Computed values

formula  space group  case  theory  remark  result  observed
Mg₂Cd₂TeSe₃  C2  vacancy on the Cd sublattice  r2SCAN+rVV10 with HSE06 band edges  -  luminescence band width at 300 K for capture of an electron by the defect with charge -1 0.36 eV  -
Ge₃SeTe₂  P3m1  +2.4% biaxial strain in the (0001) plane  HSE06  -  mean atomic volume 26.6 Å^3/atom  -
Sr6Co2RuO12  C2/m  -  r2SCAN+U  -  plasma frequency ωp 1.04 eV; root-mean-square Fermi velocity 1.65 ×10⁵ m/s; plasma frequency along the direction where it is lowest 0.23 eV; largest principal plasma frequency 1.34 eV  -
NaCN₄H₃O  Pmma  -  GW (G0W0@r2SCAN)  -  calculated minimum direct band gap 8.332 eV  -
Pd5Au2In  I4/mmm  -  PBEsol + spin-orbit coupling  -  critical temperature for superconductivity with Coulomb parameter μ* = 0.10 0.00 K; critical temperature for superconductivity with Coulomb parameter μ* = 0.16 0.00 K  -
C₁₄S₄F₈  P2₁/c  -  HSE06  -  calculated band gap Eg 3.18 eV  -
tongbaite (Cr₃C₂)  -  on the r2SCAN structure  RPA  -  E_f -0.11 eV/atom  formation enthalpy -21.008 kcal/mol (298 K)
RbCoNpSe3  P21/m  -  r2SCAN+rVV10  -  μ_0M_s 0.014 T; Fermi-level spin polarization 41 %  -
Li₄(OH)₃Br  P2₁/m  -  r²SCAN  -  electron effective mass along [100] 0.49 m₀; me*[010] 0.59 m₀; me* (⊥ ab) 0.61 m₀  -
hexagonal Lu₂O₃  -  -  TPSS  -  reciprocal of the direction-averaged inverse hole effective mass 0.793 m₀  -
BeCoI4  I-4  -  r2SCAN+U+rVV10  -  Co-site μ_spin magnitude (incl. SOC) 2.58 μB  -
Sc₆Ge₂As₃Te  C2/m  -  r²SCAN  -  (ρλ)_max (worst transport axis) 45.9 ×10⁻¹⁶ Ω m²  -
FeGa3  P42/mnm  (111) surface, ending in half a plane of Ga over Ga, from the bulk band edges  r²SCAN  -  surface ionization potential (IP) 4.68 eV  -
Ti₂RhGa₂  P4/mbm  -  r²SCAN  -  volume-normalized absorption cross section of a small nanosphere in water (400–700 nm) 12 μm²/μm³; volume-normalized absorption cross section of a small nanosphere in water (700–1350 nm) 4.8 μm²/μm³  -
LiCaPaF₈  I4̄  -  r²SCAN  -  calculated band gap Eg 4.82 eV  -
IrP₂O₅  Cmcm  -  r2SCAN+rVV10  -  max. atomic moment 0.35 μB; μ_0M_s 0.00 T; energy gain of the FM state over the most stable alternative spin configuration -18 meV per magnetic atom  -
Sr₃Si₈P₁₄  P2₁/c  -  HSE06  -  calculated band gap Eg 1.57 eV  -
LiCa₇Ge₃H₃  Pnma  small electron polaron  r²SCAN  no self-trapped carrier was found  stabilisation energy of the self-trapped state 0.00 eV  -
V₄O₅(AsO₄)₂  P1  -  r²SCAN  -  TCW 198 K  -
Sr3W2O9  C2/c  V on W's site  r2SCAN with HSE06 band edges  further charges may be stable  ZPL energy for electron capture by the 0 charge state 3.12 eV; Franck-Condon shift dFC for capture of an electron by a center of charge 0 1.61 eV; average phonon energy for electron capture in charge state 0 57 meV; lower bound on the Huang–Rhys factor S for electron capture in charge state 0 28.2; classical NMP barrier (e⁻ capture, initial charge state 0) 0.35 eV; luminescence peak if a centre of charge 0 captures an electron radiatively 1.51 eV  -
BiPSe₃  P2₁/m  -  r²SCAN  -  average of the 6 shortest interatomic distances from the P site 2.715 Å  -
ZrMoN  P4/nmm  (0 0 1) slab  r²SCAN  -  Ead of O using r²SCAN 0.383 eV  -
ScNb₂Pt₉  P4/mmm  -  r²SCAN  -  (ρλ)_max (worst transport axis) 57.3 ×10⁻¹⁶ Ω m²  -
YAuS₂  R3̄m  hole self-trapping  r2SCAN+rVV10  no self-trapped carrier was found  stabilisation energy of the self-trapped state 0.00 eV  -
Zn₂MnV₃O₈  C2/m  -  r2SCAN+U  -  density-of-states mass of conduction electrons 1.3 m₀; 300 K effective density of conduction-band states NC 3.6e+19 per cm³; energy separation to the next conduction band of the same spin 0.73 eV; energy of the opposite-spin conduction band minimum above the CBM 0.34 eV; hole effective mass mp* 2.8 m₀; effective hole mass for density of states calculations 4.6 m₀  -
Yb₅Co₄Si₁₄  P2₁/c  -  r²SCAN  -  magnetic moment 0.00 Bohr magnetons per atom  -
Na₃AlAs₂  Ibam  -  r²SCAN  -  E_f -0.66 eV/atom  -
K₂Pd(CN)₄  P2₁/c  -  r²SCAN  -  hole effective mass along a 2.0 m₀  -
HfV₂Mo  Immm  -  r²SCAN  -  mean atomic volume 16.4 Å^3/atom  -
Ti₄TaZn₃  P4/mmm  -  r²SCAN  -  (ρλ)_max (worst transport axis) 39.6 ×10⁻¹⁶ Ω m²  -
Cs₂Na₃LiAsP  Pm  -  LDA  -  E_f -0.41 eV/atom  -
YZn₂In₂  I4/mmm  -  r²SCAN  -  principal EFG component Vzz at the In site -7.94 ×10²¹ V/m²; EFG asymmetry parameter η at the In site 0.00; In quadrupolar coupling magnitude 148 MHz; highest NQR transition frequency for In 24.7 MHz  -